ScZr2Ge6 (space group P6/mmm) by AM05 -> DOS near E_F (about ±0.2 eV) 0.565 states/eV per atom
Pr3WO6Cl3 (space group P6_3/m, No. 176), T/K = 600 by r²SCAN -> intragranular κ_lat along the a axis (grain size 100 nm) 1.1 W/m-K, lattice thermal conductivity along the b axis within a single 100 nm grain 1.1 W/m-K, lattice thermal conductivity along the c axis within a single 100 nm grain 2.5 W/m-K
BaCaPtAl (space group R3m, No. 160) by r²SCAN+rVV10 -> mean Ba Bader volume 40.8 Å3, mean Ca Bader volume 29.4 Å3, mean Pt Bader volume 45.2 Å3, mean Al Bader volume 15.3 Å3
Y4NiTe (space group Pnma, No. 62) by r²SCAN -> electronic density of states at the Fermi level N(E_F) 0.59 per eV per atom
ordered Ba0.25Sr0.75Al2 (space group P3m1, No. 156) by r²SCAN -> Re ε_r at 633 nm wavelength -5.4, Im(ε) at 633 nm 15
V6AuGe (space group Pm-3, No. 200) by r²SCAN -> rigidity modulus 84.5 GPa, Young's modulus (Y) 213 GPa, Poisson's ratio ν 0.26, theoretical density 8.43 g/cc, B 147 GPa, universal anisotropic index 0.10
In2Ga (space group C2/m, No. 12) by r²SCAN -> intraband plasma frequency 9.57 eV, rms band velocity at the Fermi level 14.8 ×10⁵ m/s, λ × ρ_0 8.23 ×10⁻¹⁶ Ω m², ω_p,min 9.34 eV, highest plasma frequency ω_p in any direction 9.96 eV, ρλ product along the best axis 7.63 ×10⁻¹⁶ Ω m²
GdRhZn (space group Pnma) by r²SCAN -> electron occupation of the 5d subshell per gadolinium atom 2.3, DOS-weighted average of E − E_F over occupied Gd 5d states -2.48 eV, electron occupation of the 4f subshell per gadolinium atom 7.1, DOS-weighted average of E − E_F over occupied Gd 4f states -5.07 eV, electron occupation of the 4d subshell per rhodium atom 8.6, DOS-weighted average of E − E_F over occupied Rh 4d states -2.34 eV
zinc cobaltite (space group Fd-3m, No. 227) by r²SCAN+U -> B_0 229 GPa
MnIO2 (space group R-3m, No. 166) by r²SCAN+U -> unscreened Drude plasma energy 3.65 eV, minimum Drude plasma frequency over polarization directions 0.51 eV, first (lowest) plasmon energy 2.67 eV, transparency window width above the plasmon energy 0.00 eV, Q_LSP (−ε′/ε″) at 633 nm 0.93, solar absorptance at zero transmittance 48 %
La4RuPt (space group C2/c, No. 15) by r²SCAN -> electronic density of states at the Fermi level N(E_F) 0.75 per eV per atom
ordered HfSb0.5As0.25P0.25(11-20) surface (space group P-3m1, No. 164), slab thickness = 3.8 Å by r²SCAN -> surface energy σ 1.04 J/m²
Sc2TiO5 (space group Pnma, No. 62) by r²SCAN -> average volume per atom 11.1 A^3/atom
amorphous P9Se91 by r²SCAN+rVV10 (remark: a learned potential made the glass) -> mass per unit volume 4.10 g/cc
Zr2MnRh (space group P4/mmm, No. 123) by r²SCAN -> average spin moment m_s per Mn site including the moments it induces 2.06 μ_B
Pb2EuS3 (space group P-3m1, No. 164) by r²SCAN+rVV10 -> unsigned on-site spin magnetic moment (Eu, w/ SOC) 6.72 μ_B, net μ_spin (SOC) 6.91 μB per formula unit